{"compound": "ordered In₀.₅Al₀.₅P₀.₅Sb₀.₅", "space_group": "No. 25", "system": "on the lattice of InGaPSb", "method": "r²SCAN", "lowest optical phonon at the zone centre (negative if imaginary) [cm⁻¹]": 35.73}
{"compound": "Mo2TiS3Se3", "space_group": "R3", "system": "on the lattice of Zr2TiS3Se3", "method": "rVV10", "lowest optical phonon at the zone centre (negative if imaginary) [cm⁻¹]": -68.24}
{"compound": "Ga₆N₂P₃As", "space_group": "No. 156", "method": "r²SCAN", "lowest optical phonon at the zone centre (negative if imaginary) [cm⁻¹]": 46.92}
{"compound": "Mg2Zn4SeTe5", "space_group": "P3m1", "method": "PET-OMAD-S (machine-learned potential)", "lowest optical phonon at the zone centre (negative if imaginary) [cm⁻¹]": 23.38, "mean lattice thermal conductivity at 300 K [W/(m K)]": 5.130, "lattice thermal conductivity across the c axis at 300 K [W/(m K)]": 5.415, "lattice thermal conductivity along the c axis at 300 K [W/(m K)]": 4.559, "mean lattice thermal conductivity at 300 K with a single isotope of each element [W/(m K)]": 5.279}
{"compound": "RuCuZn₂", "space_group": "No. 123", "method": "r²SCAN", "lowest optical phonon at the zone centre (negative if imaginary) [cm⁻¹]": 120.6, "resistivity from phonons at 300 K (in the basal plane) [μΩ cm]": 7.130, "resistivity from phonons at 300 K (along c) [μΩ cm]": 12.69, "electron-phonon coupling constant λ": 0.168, "electrons' mean free path at 300 K [nm]": 16.63}
{"compound": "ordered ZnS₀.₅Te₀.₅", "space_group": "No. 156", "system": "+1% uniaxial strain along [11-20]", "method": "PBEsol", "lowest optical phonon at the zone centre (negative if imaginary) [cm⁻¹]": 34.26}
{"compound": "K₂Na₂GeO₄", "space_group": "No. 12", "method": "r2SCAN+D3(BJ)", "lowest optical phonon at the zone centre (negative if imaginary) [cm⁻¹]": -165.1, "mean electronic relative permittivity": 3.394, "long-wavelength refractive index (mean over directions)": 1.842}
{"compound": "2H-tantalum diselenide", "system": "+0.8% uniaxial strain along [1-100]", "method": "HSE06+D3(BJ)", "lowest optical phonon at the zone centre (negative if imaginary) [cm⁻¹]": 21.73}
{"compound": "KNaTiF6", "space_group": "P312", "system": "+1% biaxial strain in the (10-10) plane", "method": "PBEsol", "lowest optical phonon at the zone centre (negative if imaginary) [cm⁻¹]": 62.33, "mean electronic relative permittivity": 2.015, "long-wavelength refractive index (mean over directions)": 1.419}
{"compound": "Ca₃CdO₄", "space_group": "No. 47", "system": "-1.5% biaxial strain in the (001) plane, other dimensions held", "method": "r2SCAN+D3(BJ)-ATM", "lowest optical phonon at the zone centre (negative if imaginary) [cm⁻¹]": 117.3, "mean electronic relative permittivity": 3.918, "long-wavelength refractive index (mean over directions)": 1.979}
{"compound": "HfTi₂GaB", "space_group": "No. 123", "method": "HSE06", "lowest optical phonon at the zone centre (negative if imaginary) [cm⁻¹]": 106.0}
{"compound": "La₃CaAu", "space_group": "No. 221", "method": "MACE-MPA-0 (machine-learned potential)", "lowest optical phonon at the zone centre (negative if imaginary) [cm⁻¹]": 20.23}